Compound & Symmetry & Functional & Result \\
\hline
wurtzite MgO & P6$_{3}$mc & MACE-MPA-0 (machine-learned potential) & unit cell volume (4 atoms) 48.44 Å³; volume per atom 12.11 Å³ \\
LiCa$_{2}$PO & P4/mmm & r2SCAN meta-GGA & cell volume V (Z = 1) 86.32 Å³ \\
Zr2TiNi4Ge4 & Immm & DFT (PBEsol) & unit cell volume 316.1 Å³; number of atoms in the cell 22 \\
Sr$_{2}$LaHfO$_{6}$ & C2/m & MACE-MPA-0 (machine-learned potential) & volume of the conventional unit cell (20 atoms) 321.0 Å³ \\
FeB-type MnB & - & DFT (PBE) & volume of the unit cell (Z = 4) 66.69 Å³ \\
rock-salt NaBr & Fm-3m & DFT (PBEsol) & unit cell volume (Z = 4) 207.6 Å³ \\
Sr$_{4}$CdCuP$_{2}$As$_{2}$ & Pm & r2SCAN meta-GGA & unit cell volume (Z = 1) 283.1 Å³ \\
ordered MoAs$_{0.5}$P$_{0.5}$ & Pmc2$_{1}$ & optPBE-vdW & unit cell volume 127.0 Å³; number of atoms in the cell 8 \\
Ta$_{2}$Nb$_{2}$GeSi & P4mm & SevenNet-0 (machine-learned potential) & unit cell volume 102.8 Å³; number of formula units Z 1; volume per atom 17.13 Å³ \\
K$_{2}$TaCl$_{6}$ & Fm-3m & DFT (PBEsol) & cell volume V 936.5 Å³; number of formula units Z 4 \\
In$_{5}$GaP$_{2}$Sb$_{4}$ & Cm & DFT (PBEsol) & unit cell volume (Z = 2) 726.9 Å³ \\
Hf$_{3}$VC$_{4}$ & Pm-3m & r2SCAN meta-GGA & unit cell volume (8 atoms) 93.50 Å³ \\
RbSrPuCl$_{6}$ & P-31c & r2SCAN+U & conventional cell volume (Z = 2) 653.4 Å³ \\
Sn$_{3}$N$_{4}$ & P31c & DFT (PBEsol) & cell volume V (Z = 4) 473.2 Å³; volume per atom 16.90 Å³ \\
VTeF & Cmc2$_{1}$ & r2SCAN+rVV10 & unit cell volume (Z = 16) 894.2 Å³ \\
CrCo$_{5}$ & C2/m & MEAM (force field) & unit cell volume (12 atoms) 133.1 Å³ \\